DFT results

r2SCAN+rVV10 run on Hg₅KCl₁₁ in C2/m finished: unit cell volume (Z = 2) = 906.8 Å³, volume per atom = 26.67 Å³
DFT-r2SCAN run on ordered ZnS₀.₄Te₀.₆ in I-4m2 finished: unit cell volume = 493.9 Å³, number of atoms in the cell = 20
PET-OMat-S (machine-learned potential) run on ZnMgSc₆N₂ in R32 (remark: doubtful) finished: unit cell volume (hexagonal axes) = 535.0 Å³, number of formula units Z = 3
PET-OMat-S (machine-learned potential) run on AgPd₂RhMg₄ in R-3m finished: unit cell volume (hexagonal axes, 24 atoms) = 393.6 Å³
SevenNet-0 (machine-learned potential) run on ZnAgHf in P4/nmm (remark: doubtful: it relaxed to a cell whose proportions differ from the given one's by over 8%) finished: unit cell volume (Z = 2) = 109.6 Å³, volume per atom = 18.27 Å³
DFT-PBEsol run on Rb3NaAuICl2 in Pm finished: unit cell volume = 287.1 Å³, number of formula units Z = 1, volume per atom = 35.89 Å³
PET-OMat-S (machine-learned potential) run on VMnFeSn in F-43m finished: unit cell volume = 213.1 Å³, number of formula units Z = 4
DFT-r2SCAN run on Mn₂LiNaCl₆ in Pmn2₁ finished: unit cell volume = 443.6 Å³, number of formula units Z = 2
DFT-PBEsol run on BiScO₃ in C2/m finished: unit cell volume (20 atoms) = 281.9 Å³
PET-OMat-S (machine-learned potential) run on cubic HfO₂ finished: unit cell volume = 130.4 Å³, number of formula units Z = 4
MACE-MPA-0 (machine-learned potential) run on Ni₃CoFe₂Re₄ in P4mm finished: unit cell volume (10 atoms) = 127.1 Å³
DFT-r2SCAN run on In₃CrNb₂Hf₆ in Cmmm finished: unit cell volume (24 atoms) = 486.7 Å³
EAM (force field) run on Pd₂Co in Cmcm finished: unit cell volume = 164.4 Å³, number of formula units Z = 4
DFT-PBEsol run on InCd₂NaS₄ in Amm2 finished: unit cell volume (Z = 2) = 408.5 Å³, volume per atom = 25.53 Å³
r2SCAN+rVV10 run on FeScSe3 in C2/m finished: unit cell volume (Z = 24) = 2610 Å³, volume per atom = 21.75 Å³
DFT-HSE06 run on TaBiO₄ in C2/c finished: unit cell volume = 334.1 Å³, number of formula units Z = 4, volume per atom = 13.92 Å³